## LuTaO4 (space group I41/a)
GW (G0W0 from r2SCAN) results
calculated band gap: 6.67 eV

## TaNb₆Ru₇ (110) (space group #12), film 8.5 angstroms in thickness
r²SCAN results
surface energy: 2.76 J/m2

## BaSc₂Te₄ (space group #62), Ba on the Sc site, 4c site (0.06, 0.25, 0.39), most favorable growth conditions for this defect
r2SCAN+rVV10 with HSE06 band edges results
formation energy with Fermi level at valence band top (charge 0): 1.73 eV
formation energy with Fermi level at valence band top (charge -1): 1.75 eV

## Ba₂AuSe (space group #59), evaluated at temperature T = 300 K
r2SCAN+rVV10 results
remark: metallic, and in good metals electrons carry most of the heat; the lattice part leaves out scattering by electrons, so may be too high
lattice thermal conductivity within one 100 nm grain (a): 1.8 W/(m K)
lattice thermal conductivity within one 100 nm grain (b): 2.6 W/(m K)
lattice thermal conductivity within one 100 nm grain (c): 1.6 W/(m K)

## LaMg₃Pd (space group #11)
r²SCAN results
interband ε2 (3 eV): 7.8
interband ε2 (5 eV): 4.0

## Gd2S3-type scandium oxide, evaluated at temperature T = 300 K
r²SCAN results
frequency below which heat is carried (50%): 152 cm-1
frequency below which heat is carried (90%): 368 cm-1

## Zn₂SbTe (space group #38)
PBEsol results
remark: without LO-TO splitting
highest zone-center phonon: 169 cm-1

## P42/mnm TiO2(110) on F-43m CdSe(110)
r2SCAN+rVV10 with HSE06 band edges results
valence offset (film less substrate): -2.34 eV
conduction offset (film less substrate): -0.35 eV

## Ca2Pb4Te3Se3 (space group Pmmn), 2 + 2 superlattice
HSE06 results
calculated band gap: 1.38 eV

## tetragonal SnO₂(100)/monoclinic Te₂O₅(001) stack
r2SCAN+rVV10 results
work of separation: 1.09 J/m²
shortest distance across: 2.06 Å
interface dipole: 0.85 eV

## ScPSe₃S (space group #2)
r2SCAN+rVV10 results
band centre from the valence band top (filled shells, S 3p): -3.00 eV

## Ag₃Al (space group #139), ISPIN = 1
r²SCAN results
volume: 16.6 Å³/atom

## a-GaGeSe (atomic ratio Ga:Ge:Se = 25:14:61)
r2SCAN+rVV10 results
remark: a learned potential made the glass
harmonic heat capacity (500 K): 0.322 J/(g K)
harmonic heat capacity (600 K): 0.324 J/(g K)

## CdAl₄Sb₄S (space group #160)
HSE06 with spin–orbit coupling results
undoped conductivity over relaxation time (a, 600 K): 4e-05 ×10¹⁸ per Ω m s
undoped conductivity over relaxation time (a, 900 K): 0.0028 ×10¹⁸ per Ω m s
undoped conductivity over relaxation time (c, 600 K): 2.9e-05 ×10¹⁸ per Ω m s
undoped conductivity over relaxation time (c, 900 K): 0.0019 ×10¹⁸ per Ω m s

## ordered Hf₀.₅Ti₀.₅O₂ (space group #1)
r²SCAN results
remark: signs depend on the cell's orientation
Pockels coefficient (r53): 0.89 pm/V
Pockels coefficient (r31): 0.81 pm/V
Pockels coefficient (r13): -0.47 pm/V
Pockels coefficient (r21): -0.45 pm/V
Pockels coefficient (r63): 0.43 pm/V
Pockels coefficient (r41): 0.43 pm/V

## manganese(II,III) oxide (space group #141)
LAK, Reuss's bound, as under hydrostatic pressure results
bulk modulus: 135 GPa
expt.: bulk modulus = 137 GPa (hausmannite, powder, isothermal, pressure derivative assumed 4, static compression)

## LaIrSn₂ (space group #63)
r²SCAN results
interband ε2 (0.5 eV): 38
interband ε2 (0.75 eV): 29
interband ε2 (1 eV): 20
interband ε2 (1.25 eV): 18
interband ε2 (1.5 eV): 14
interband ε2 (2 eV): 16

## La₃Cu₂Sn₂ (space group #71)
r2SCAN+rVV10 results
shear modulus: 26 GPa
Young's modulus: 69 GPa

## Sr4MgIn3 (space group R-3m)
r²SCAN results
formation energy: -0.43 eV/atom

## NbNiSn (space group F-43m)
HSE06 results
remark: without LO-TO splitting
highest zone-center phonon: 224 cm-1

## a-GeSiSe (atomic ratio Ge:Si:Se = 29:35:36)
r2SCAN+rVV10 results
remark: a learned potential made the glass
density: 3.983 g/cm³
Young's modulus: 52.448 GPa
mean coordination: 3.267
mean bond length: 2.388 Å
formation energy: -0.086 eV/atom

## MnAlGe (space group Cm)
r²SCAN results
wavelength (dip in reflectance): 610 nm
reflectance (dip in reflectance): 53 %

## CuInSnTe₄ (space group #82)
PET-MAD-S 1.6+D3(BJ) (machine-learned potential) results
volume: 32.2 Å³/atom

## KLa₂NbO₆ (112) (space group #14)
r²SCAN results
surface energy: 0.79 J/m2

## C₁₅H₅BBr₆F₂N₂ (space group #15)
r2SCAN+rVV10 results
mean Bader charge (C): 0.12 e
mean Bader charge (H): 0.06 e
mean Bader charge (B): 2.44 e
mean Bader charge (N): -1.49 e
mean Bader charge (Br): 0.02 e
mean Bader charge (F): -0.86 e

## Ba₂AgAuO₄ (space group #12), lattice parameters set to Sr₂AgAuO₄ values
PBEsol results
remark: without LO-TO splitting
highest zone-center phonon: 633 cm-1

## SrRu₂Sn₂B (space group #123)
r²SCAN results
interband ε2 (3 eV): 15
interband ε2 (5 eV): 8.7

## Ba2CaO2F2 (space group I4/mmm), (001) surface, ending in F over Ba, from the bulk band edges
HSE06 results
surface ionization energy: 4.51 eV

## Li3LaSb2 (space group P-3m1), on the lattice of Li3LaBi2
LC-ωPBE results
lowest optical phonon at the zone centre (negative if imaginary): 88.55 cm⁻¹

## Zn(NO3)2 (space group R-3), electrons
r2SCAN with spin–orbit coupling results
remark: The electrons are so heavy that they may hop rather than move in bands, which the calculation assumes
Seebeck coefficient at 600 K (doping 1e+18 per cm³): -839 μV/K
Seebeck coefficient at 600 K (doping 1e+19 per cm³): -640 μV/K
Seebeck coefficient at 600 K (doping 1e+20 per cm³): -442 μV/K
Seebeck coefficient at 600 K (doping 1e+21 per cm³): -248 μV/K

## CoNi₅ (space group #189), +1% biaxial strain parallel to (0001)
EAM (force field) results
volume: 11.2 Å³/atom

## MnIn₂HfO₆ (space group #146)
r2SCAN+U results
bulk modulus: 169 GPa